| Crystal | Symmetry | Theory | Result |
|---|---|---|---|
| RbKNb2O6 | P4mm, tetragonal | r2SCAN meta-GGA | volume of the unit cell 133.7 Å³; number of formula units Z 1; volume per atom 13.37 Å³ |
| RbCd4P3 | P4/mmm, tetragonal | r2SCAN+rVV10 | volume of the unit cell 199.0 Å³; number of atoms in the cell 8 |
| ScNi5P2 | Immm, orthorhombic | r2SCAN meta-GGA | volume of the unit cell 194.1 Å³; number of formula units Z 2 |
| BaGeTeO6 | P-6c2, hexagonal | r2SCAN meta-GGA | volume of the unit cell (Z = 2) 263.9 Å³ |
| ZrHfSe4 | Cmmm, orthorhombic | PET-OMAD-S (machine-learned potential) | volume of the unit cell 306.2 Å³; number of formula units Z 2 |
| thortveitite (Sc2Si2O7) | C2/m | r2SCAN+D3(BJ)-ATM | volume of the unit cell 251.6 Å³; number of formula units Z 2 |
| LiGdHg5Cd5Te6Se6 | P1, triclinic | r2SCAN+rVV10 | volume of the unit cell 756.2 Å³; number of atoms in the cell 24 |
| Zr3PdAl3Ge2 | P-62m, hexagonal | r2SCAN meta-GGA | volume of the unit cell 157.2 Å³; number of formula units Z 1 |
| Ga4Te3S | P3m1, trigonal | PBE+D3(BJ) | volume of the unit cell 222.5 Å³; number of formula units Z 1 |
| YbNiSb2 | P4/nmm | DFT (PBE) | volume of the unit cell (Z = 2) 180.0 Å³ |
| LaCe2SnO | P4/mmm, tetragonal | DFT (PBEsol) | volume of the unit cell (Z = 1) 115.4 Å³; volume per atom 23.09 Å³ |
| SnSi4C5 | R3m, rhombohedral | DFT (PBE) | volume of the unit cell (hexagonal axes) 348.2 Å³; number of formula units Z 3 |